HSE06 predicts that interstitial La (La_i) in perovskite LaO3Tm (remark: further charges may be stable; 4f levels left out) has a (1+/3+) level relative to the valence band maximum of 4.41 eV, a (1+/3+) level's depth below the conduction band minimum of 2.04 eV, a (0/1+) level relative to the valence band maximum of 4.47 eV, a donor ionization energy (0/1+) of 1.98 eV, an acceptor ionization energy (1-/0) of 4.70 eV and a (1-/0) level's depth below the conduction band minimum of 1.75 eV.
r2SCAN gives tetragonal AsMn2PSr in I4mm, tetragonal an average QTAIM atomic volume of Sr of 19.8 Å³, an average QTAIM atomic volume of Mn of 13.2 Å³, an average QTAIM atomic volume of As of 29.8 Å³ and an average QTAIM atomic volume of P of 27.7 Å³.
r2SCAN gives Mn6Co5Zn in Cmmm a mean atomic volume of 12.2 A^3/atom.
r2SCAN gives tetragonal BiIn2Pt8 in P4/mmm, tetragonal a real permittivity ε′ at 633 nm of -12 and an optical dielectric constant (imaginary part, 633 nm) of 35.
r²SCAN+rVV10 predicts that 1T-titanium disulphide in P-3m1, trigonal has a magnetic moment of 0.00 μ_B/atom.
HSE06 with spin–orbit coupling predicts that tetragonal AlCu2InSe4 in I-4, tetragonal has a Seebeck coefficient S_a of the undoped material at 900 K of -575 μV/K and an intrinsic S_cc(900 K) of -504 μV/K.
r²SCAN+rVV10 shifted to the HSE06 gap predicts that monoclinic Ag2In2SSe3 in C2, monoclinic has a calculated excess of the optical onset over the energy gap of 0.11 eV, an optical absorption edge at 10 μm⁻¹ (direct transitions only) of 2.53 eV, a direct optical absorption coefficient α at λ = 589 nm of 7.0 per μm and a limiting efficiency of a 0.5-micrometre-thick solar cell based on the direct absorption spectrum of 30.2 %.
r²SCAN+rVV10 predicts that TlScCl4 in P2/c has a principal EFG component V_zz at the Tl site of 7.27 ×10²¹ V/m², an electric field gradient asymmetry η at the thallium nucleus of 0.19, a principal EFG component V_zz at the Sc site of 0.65 ×10²¹ V/m², an electric field gradient asymmetry η at the scandium nucleus of 0.15, a Sc quadrupolar coupling constant C_Q (absolute value) of 3.45 MHz and a max. NQR freq. (Sc) of 0.738 MHz.
r2SCAN predicts that SrIr2InSn in P4/nmm has an average Bader charge of Sr of 1.44 e, an average Bader charge of Ir of -1.22 e, an average Bader charge of In of 0.50 e and an average Bader charge of Sn of 0.51 e.
r2SCAN gives SrRu3O12 in R3c a density of states at the Fermi level of 0.62 per eV per atom.
r²SCAN with spin–orbit coupling predicts that RhTaO4 in I41md (remark: The undoped crystal's own electrons and holes change the coefficient by 10 μV/K or more up to 10¹⁸ per cm³ at 900 K, and the second set's often at heavier doping and lower temperature too. Those values hang on the gap, and on giving electrons and holes the same relaxation time. r2SCAN usually makes a gap too narrow. HSE06 gives these bands a gap of 2.72 eV) has a Seebeck coefficient S_a of the undoped material at 600 K of 281 μV/K, a Seebeck coefficient S_a of the undoped material at 900 K of 196 μV/K, an intrinsic S_cc(600 K) of 70 μV/K and an intrinsic S_cc(900 K) of 62 μV/K.
r²SCAN+U predicts that trigonal Cl9K3Mg2Pu in P-3m1, trigonal has a Pu local moment of 5.46 μ_B.
r2SCAN gives tetragonal RuY5 in P4/mmm, tetragonal a bare conduction-electron plasma energy E_p of 1.71 eV, a smallest principal Drude plasma energy ħω_p of 1.32 eV, a first (lowest) plasmon energy of 11.83 eV, a LSPR quality factor −ε′/ε″ (λ = 633 nm) of 0.05, a solar absorptance α_s (opaque) of 44 % and a T_vis of a 10 nm film of 30 %.
vdW-DF-cx gives cubic Co2VZn in Fm-3m, cubic a lowest Γ-point phonon frequency excluding acoustic modes (imaginary reported as negative) of 222.4 cm⁻¹.
r2SCAN gives Na2Cu(CO3)(PO4) in P21/m a b-axis hole effective mass of 5.2 m_e and an effective mass of holes at 3° to the a-axis of 18 m_e.
r²SCAN+U gives tetragonal Cl2Co2O4Sr3 in I4/mmm, tetragonal a mean atomic volume of 16.4 A^3/atom.
r2SCAN predicts that orthorhombic AgBaInSr in Amm2, orthorhombic has an average QTAIM atomic volume of Ba of 34.2 Å³, an average QTAIM atomic volume of Sr of 25.4 Å³, an average QTAIM atomic volume of Ag of 41.2 Å³ and an average QTAIM atomic volume of In of 46.7 Å³.
HSE06 gives monoclinic silicon diphosphate in P2_1/c, monoclinic a calculated VBM–CBM gap of 8.25 eV.
r2SCAN gives tetragonal AsSeTh in P4/nmm, tetragonal an Im ε_inter at ħω = 0.5 eV of 6.9, an Im ε_inter at ħω = 0.75 eV of 2.6, an Im ε_inter at ħω = 1 eV of 2.1, an Im ε_inter at ħω = 1.25 eV of 4.3, an Im ε_inter at ħω = 1.5 eV of 3.9 and an Im ε_inter at ħω = 2 eV of 3.7.
r²SCAN+rVV10 gives Ba2Au4GeSb3 in P-4m2 an ω_p of 3.52 eV, an rms Fermi velocity ⟨v_F²⟩^(1/2) of 6.21 ×10⁵ m/s, a λ × ρ_0 of 26.6 ×10⁻¹⁶ Ω m², a lowest Drude plasma frequency of 2.59 eV, a maximum plasma frequency of 3.90 eV and a ρλ product along the best axis of 21.7 ×10⁻¹⁶ Ω m².
r2SCAN predicts that tetragonal Cs3F5OTi in I4mm, tetragonal has an electron density-of-states effective mass of 9.9 m_e, a N_c at 300 K of 7.8e+20 cm^-3, an energy separation to the next conduction band of 0.66 eV, an effective mass (holes) of 3.8 m_e, a hole density-of-states effective mass of 17 m_e and a hole effective density of states (Nv) at 300 K of 1.7e+21 cm^-3.
r²SCAN+rVV10 predicts that bilayer NbNi2Te3 (remark: this method failed a lab check: work of separation) has an interlayer separation energy of 0.356 J/m².
r²SCAN+rVV10 predicts that a Bi2Te2Se (0001) [R-3m]/MoO3 (100) [Pnma] junction has a work of interfacial separation of 0.23 J/m², a d_min (film–substrate) of 3.28 angstrom and a dipole-induced potential shift at the interface of -1.03 eV.
r2SCAN gives beta-BIBO an average Bader charge of Bi of 2.09 e, an average Bader charge of B of 2.44 e and an average Bader charge of O of -1.57 e.
r2SCAN gives Sc3Zn2Sn in Cmmm a modulus of elasticity in shear of 34.5 GPa, a Young's modulus of 90.2 GPa, a lateral contraction ratio ν of 0.31, a mass per unit volume of 5.37 g/cm³, an inverse volume compressibility of 78.4 GPa and an elastic anisotropy (universal index) of 5.0.
r2SCAN gives monoclinic MnNi2Pt6 in C2/m, monoclinic an average QTAIM atomic volume of Mn of 9.6 Å³, an average QTAIM atomic volume of Ni of 10.3 Å³ and an average QTAIM atomic volume of Pt of 16.4 Å³.
HSE06 predicts that the In vacancy (VIn) in trigonal Bi4In2S9 in P-3c1, trigonal has a (1+/3+) level relative to the valence band maximum of 0.45 eV, a (1+/3+) level's depth below the conduction band minimum of 0.81 eV, a (3-/1+) level relative to the valence band maximum of 0.61 eV and a (3-/1+) level's depth below the conduction band minimum of 0.65 eV.
r²SCAN+rVV10 predicts that triclinic C13H8AgF3N2O3S2 in P-1, triclinic has a principal EFG component V_zz at the Ag site of -18.8 ×10²¹ V/m² and an electric field gradient asymmetry η at the silver nucleus of 0.23.
HSE06 gives Cl in an interstitial position (Cl_i) in 2H-tungsten(IV) sulfide a (1-/1+) level relative to the valence band maximum of 0.45 eV and a (1-/1+) level's depth below the conduction band minimum of 1.13 eV.
HSE06+BSE predicts that Sr2ZnH6 in I4/mmm has a n at 589 nm including e–h interaction of 2.762.
HSE06 predicts that monoclinic silicon(IV) oxide (SiO2) in C2, monoclinic (-1.6% biaxial strain parallel to (010)) has a lowest Γ-point phonon frequency excluding acoustic modes (imaginary reported as negative) of 37.51 cm⁻¹.
r2SCAN gives orthorhombic Ba2GeTe4 in Ama2, orthorhombic a r2SCAN gap without SOC of 0.93 eV.